Sr6Au5Sb (Immm) | DFT (r2SCAN) | cell volume V (Z = 2) 689.8 Å³
wurtzite-stannite Cu2ZnGeS4 (Pmn21) | MACE-MPA-0+D3(BJ) (machine-learned potential) | unit-cell volume (16 atoms) 294.0 Å³
Mo₂NbCrO₁₀ (P4/n) | r²SCAN+U | unit cell volume (Z = 2) 367.9 Å³ | volume per atom 13.14 Å³
ScBiGeTe₄ (C2/m) | r²SCAN+rVV10 | cell volume V 899.6 Å³ | number of formula units Z 4
ZnMg₅Te₆ (P3̄1m) | HISS+SOC | cell volume V 308.4 Å³ | number of formula units Z 1
Zn₂Rh₃Mg₃B (P6̄2m) | DFT (r2SCAN) | cell volume (9 atoms) 123.0 Å³ | volume per atom 13.67 Å³
LaAgCu4 (F-43m) | r²SCAN+SOC | unit cell volume 381.9 Å³ | number of formula units Z 4 | volume per atom 15.91 Å³
PtSbP (Pca2₁) | DFT (r2SCAN) | cell volume V (Z = 4) 229.7 Å³ | volume per atom 19.14 Å³
CuMg₂ (Fddd) | DFT (PBEsol) | volume of the unit cell (48 atoms) 845.7 Å³
CuAg₅ (Pmmm) | MACE-MPA-0 (machine-learned potential) | unit cell volume (Z = 1) 102.7 Å³ | volume per atom 17.11 Å³
AgI (P6₃/mmc) | r²SCAN+rVV10 | unit cell volume 113.0 Å³ | number of atoms in the cell 4 | volume per atom 28.25 Å³
Ra3Mn4O9 (P-6m2) | r²SCAN+U | cell volume V (16 atoms) 224.5 Å³
PbFCl-type CaBrF | hybrid DFT (HSE06) | volume of the unit cell (Z = 2) 132.7 Å³
BaO (P4₂/mnm) | DFT (r2SCAN) | unit-cell volume 216.4 Å³ | number of atoms in the cell 8
FeBaO₃ (Pm3̄m) | DFT (PBEsol) | volume of the conventional unit cell (Z = 1) 58.65 Å³ | volume per atom 11.73 Å³
RuMgO₄ (P2/c) | DFT (r2SCAN) | conventional cell volume 128.6 Å³ | number of formula units Z 2 | volume per atom 10.72 Å³